Simulation summary

According to MACE-MPA-0 (machine-learned potential), Nb in Pm-3n has a unit-cell volume of 150.2 Å³ and a number of atoms in the cell of 8.
At the vdW-DF2 level, M'-YTaO₄ shows a unit-cell volume (Z = 2) of 158.2 Å³ and a volume per atom of 13.18 Å³.
At the DFT-r2SCAN level, Ta₂Ga intermetallic in I4/mcm shows a unit cell volume of 201.0 Å³ and a number of formula units Z of 4.
At the DFT (LDA) level, the strontium silver oxide SrAgO₂ in C2/m shows a conventional cell volume of 233.7 Å³ and a number of formula units Z of 4.
At the DFT-r2SCAN level, the hafnium zirconium carbide Hf₂Zr₇C₆ in P1 shows a unit cell volume (Z = 1) of 233.0 Å³.
At the SevenNet-l3i5 (machine-learned potential) level, Ga₃PAs₂ in P3m1 shows a cell volume V (Z = 1) of 136.0 Å³.
At the DFT-r2SCAN level, BaFeON in Cmce shows a volume of the conventional unit cell (32 atoms) of 517.4 Å³.
According to DFT (LDA), Na2YSbS4 in P2/m has a unit cell volume (8 atoms) of 171.2 Å³.
At the MACE-MPA-0 (machine-learned potential) level, ordered In₀.₈Ga₀.₂P₀.₈As₀.₂ in Imm2 shows a unit-cell volume of 520.9 Å³, a number of atoms in the cell of 20 and a volume per atom of 26.05 Å³.
According to PET-OMat-S+D3(BJ) (machine-learned potential), SnOS in P2₁3 has a unit cell volume of 190.0 Å³, a number of formula units Z of 4 and a volume per atom of 15.83 Å³.
At the DFT-r2SCAN level, CaCuBi intermetallic in P6₃mc (remark: doubtful: it relaxed to a cell whose proportions differ from the given one's by over 8%) shows a conventional cell volume (6 atoms) of 149.3 Å³.
At the PET-OMat-S+D3(BJ) (machine-learned potential) level, the zirconium sulfide ZrS₂ in P3̄m1 shows a cell volume V of 65.47 Å³ and a number of atoms in the cell of 3.
According to r2SCAN+rVV10, TlAu3Te2 in P-3m1 has a volume of the unit cell (6 atoms) of 181.2 Å³.
According to DFT-r2SCAN, YbCN₂ in Pnma has a unit cell volume (Z = 4) of 220.0 Å³ and a volume per atom of 13.75 Å³.
According to SevenNet-l3i5 (machine-learned potential), Ni2Al in P-3m1 has a cell volume of 69.23 Å³ and a number of formula units Z of 2.
According to PET-OMat-S (machine-learned potential), TaNb₃Au intermetallic in Cmmm has a cell volume (20 atoms) of 362.6 Å³.
At the DFT-PBE level, the lithium indium iridium oxide LiInIr₄O₈ in F4̄3m shows a cell volume of 706.1 Å³, a number of formula units Z of 4 and a volume per atom of 12.61 Å³.
At the MACE-MPA-0 (machine-learned potential) level, RhAl intermetallic in P2/m shows a unit cell volume (6 atoms) of 83.72 Å³.
At the DFT-r2SCAN level, ordered ZnS₀.₂₅Se₀.₅Te₀.₂₅ in Amm2 shows a unit cell volume of 373.2 Å³ and a number of atoms in the cell of 16.
According to MACE-MPA-0 (machine-learned potential), ordered MgSn₂TeS₀.₅Se₁.₅ in Cm has a unit cell volume (24 atoms) of 649.8 Å³ and a volume per atom of 27.08 Å³.
According to DFT-PBEsol, BeCu₂GeS₄ in Ama2 (remark: doubtful: it relaxed to a cell whose proportions differ from the given one's by over 8%) has a unit-cell volume (32 atoms) of 542.7 Å³ and a volume per atom of 16.96 Å³.
According to rigid-ion Morse (force field), spinel Mg₂GeO₄ has a unit cell volume (Z = 8) of 580.6 Å³ and a volume per atom of 10.37 Å³.
According to r2SCAN+rVV10, LiPO₃ in Ama2 has a cell volume V of 274.6 Å³ and a number of atoms in the cell of 20.
At the DFT (LDA) level, the sodium indium selenide NaInSe₂ in R3̄m shows a volume of the unit cell (hexagonal axes, 12 atoms) of 277.4 Å³.
At the DFT-r2SCAN level, KMn2PS in I4mm shows a unit-cell volume (10 atoms) of 218.8 Å³.
According to DFT-PBEsol, RuPt in Pmma has a unit cell volume (Z = 2) of 56.77 Å³.
At the DFT-PBE level, Cs3Bi2Br9 in P-3m1 shows a volume of the unit cell of 590.1 Å³, a number of atoms in the cell of 14 and a volume per atom of 42.15 Å³.
At the DFT-r2SCAN level, the cobalt boride Co₂B in I4/mcm shows a volume of the unit cell of 103.1 Å³ and a number of formula units Z of 4.
According to DFT-HSE06, SiS₂ in Ibam has a conventional cell volume (Z = 4) of 381.7 Å³.
According to DFT-r2SCAN, Cu₆CdZn₅ intermetallic in P3̄m1 has a unit cell volume (Z = 1) of 156.5 Å³ and a volume per atom of 13.04 Å³.
At the DFT-r2SCAN level, MgHgSn2P4 in I-4 shows a cell volume of 402.7 Å³ and a number of atoms in the cell of 16.
According to MACE-MPA-0 (machine-learned potential), Pt2Mo-type VNi₂ in Immm has a unit cell volume of 69.40 Å³, a number of atoms in the cell of 6 and a volume per atom of 11.57 Å³.